Computed values

formula; space group; case; expt.; functional; result
Heusler YAu2In; Fm-3m; -; -; DFT (r2SCAN); E_form -0.77 eV per atom
Ba4ZrO6; R-3c, No. 167; -; -; DFT (r2SCAN); magnetization M 0.00 μB/atom
Hf2TiO6; C2/c, No. 15; -; -; DFT-PBE; "D_calc 7.87 g/cm^3; energy relative to competing phases 46 meV atom⁻¹; cohesive energy per atom 7.37 eV per atom"
K4TaSe4F; P-43m, No. 215; -; -; r²SCAN with independent particles and HSE06's gap, at long wavelengths; "long-wavelength birefringence in the independent-particle approximation 0.000; zero-frequency IPA refractive index n(0) 1.95"
Ra3Ho4O9; R32; -; -; DFT (r2SCAN); "D_calc 8.91 g/cm^3; energy relative to competing phases -29 meV atom⁻¹"
C; Fd-3m; +1.6% uniaxial strain along [001], other dimensions held; unstrained C (diamond, Fd-3m): band gap 5.48 eV (CVD); DFT-PBEsol; theoretical bandgap energy 3.79 eV
R-manganese dioxide; -; -; -; r²SCAN+U+rVV10; "max. AM spin splitting 0.21 eV; average altermagnetic (AM) splitting of opposite-spin bands 0.027 eV; energy of the lowest non-altermagnetic order relative to the lowest altermagnetic order 7.5 meV per magnetic atom"
AuVS2; R3m, No. 160; -; -; DFT (r2SCAN); "maximum on-site magnetic moment 1.54 μ_B; J_s 0.00 T; modulus of the electron spin polarization P(E_F) 0.0 %; magnetic energy difference ΔE = E_other − E_FM (lowest-energy other order) -196 meV per magnetic atom"
indium(III) antimonide (InSb); P63mc, No. 186; on the lattice of GaSb; unstrained InSb (sphalerite, F-43m): band gap 0.18 eV (at Γ); B3LYP; theoretical bandgap energy 1.59 eV
TaV3; Fm-3m, No. 225; -; -; DFT-PBEsol; E_form 0.05 eV per atom
YGaN2; P-4m2, No. 115; -3% biaxial strain in the (001) plane; -; DFT (LDA); theoretical smallest valence-to-conduction band gap at the same k-point 1.525 eV
ordered Ga0.5Al0.5N; P4/mmm, No. 123; -; -; DFT-PBEsol; "unit-cell parameter a 2.926 Å; c 4.142 Å; D_calc 5.840 g/cm^3; average distance from each atom to its closest neighbor 2.069 Å; shortest Ga nearest-neighbour distance 2.069 Å; largest Ga–ligand distance in the first coordination shell 2.071 Å"